DFT results

| Formula | Space group | Theory | Remark | Result | experiment |
|---|---|---|---|---|---|
| AgTi$_{6}$S$_{12}$ | C2/m | r2SCAN | - | distance to the convex hull 0.0 meV/atom; cohesive energy (E$_{coh}$) 4.92 eV per atom; total DOS at the Fermi energy 0.36 per eV per atom; γ$_{band}$ 16.3 mJ/(mol K²); ρ$_{calc}$ 3.36 g cm⁻³ | - |
| Ba$_{3}$YMnS$_{6}$ | R$\bar{3}$c | r2SCAN+rVV10 | - | distance to the convex hull 0.0 meV/atom; cohesive energy (E$_{coh}$) 5.15 eV per atom; total DOS at the Fermi energy 0.32 per eV per atom; γ$_{band}$ 8.2 mJ/(mol K²); ρ$_{calc}$ 4.43 g cm⁻³ | - |
| TiV$_{3}$Se$_{8}$ | R$\bar{3}$m | r2SCAN+rVV10 | - | distance to the convex hull 16 meV/atom; cohesive energy (E$_{coh}$) 4.40 eV per atom; total DOS at the Fermi energy 0.22 per eV per atom; γ$_{band}$ 6.1 mJ/(mol K²); ρ$_{calc}$ 5.40 g cm⁻³ | - |
| Pt$_{7}$Ni | I4/mmm | PBEsol+DMFT | not the ground state | γ$_{el}$ 31.848 mJ/(mol K²) | - |
| orthorhombic Ba2SiO4 | Pnma | r2SCAN | - | entropy of lattice vibrations at 50 K 20.3 J/(mol K); entropy of lattice vibrations at 100 K 60.9 J/(mol K); entropy of lattice vibrations at 200 K 126.7 J/(mol K); entropy of lattice vibrations at 298 K 175.7 J/(mol K); entropy of lattice vibrations at 600 K 279.3 J/(mol K); entropy of lattice vibrations at 1000 K 364.0 J/(mol K) | standard entropy = 42.1 cal/(mol K) (298 K) |
| Pb$_{2}$PtPuO$_{6}$ | C2/m | r2SCAN+U | - | distance to the convex hull 149 meV/atom; total DOS at the Fermi energy 0.11 per eV per atom; γ$_{band}$ 2.6 mJ/(mol K²); ρ$_{calc}$ 10.16 g cm⁻³; DOS(E$_{F}$) (with SOC) 0.18 per eV per atom | - |
| HfCrZn$_{11}$ | C2/m | r2SCAN | - | distance to the convex hull 62 meV/atom; cohesive energy (E$_{coh}$) 2.07 eV per atom; total DOS at the Fermi energy 0.25 per eV per atom; γ$_{band}$ 7.8 mJ/(mol K²); ρ$_{calc}$ 8.24 g cm⁻³; formation energy with SOC -0.068 eV per atom | - |
| Ca2VO4 | I4/mmm | PBEsol+DMFT | - | γ$_{el}$ 28.035 mJ/(mol K²) | - |
| Bi$_{4}$F$_{15}$ | R$\bar{3}$c | r2SCAN | - | distance to the convex hull 3 meV/atom; cohesive energy (E$_{coh}$) 3.47 eV per atom; total DOS at the Fermi energy 0.24 per eV per atom; γ$_{band}$ 11.0 mJ/(mol K²); ρ$_{calc}$ 6.26 g cm⁻³; formation energy with SOC -2.166 eV per atom | - |
| MgNbTeO6 | P-31c | r2SCAN | - | distance to the convex hull 213 meV/atom; cohesive energy (E$_{coh}$) 5.10 eV per atom; total DOS at the Fermi energy 0.09 per eV per atom; γ$_{band}$ 1.80 mJ/(mol K²); ρ$_{calc}$ 5.26 g cm⁻³; formation energy with SOC -2.043 eV per atom | - |
| Ti$_{5}$C$_{4}$N | R$\bar{3}$m | r2SCAN | - | distance to the convex hull 8 meV/atom; cohesive energy (E$_{coh}$) 7.06 eV per atom; total DOS at the Fermi energy 0.20 per eV per atom; γ$_{band}$ 4.6 mJ/(mol K²); ρ$_{calc}$ 5.00 g cm⁻³ | - |
| GdCu2O4 | I41/a | PBEsol+DMFT | - | γ$_{el}$ 17.535 mJ/(mol K²) | - |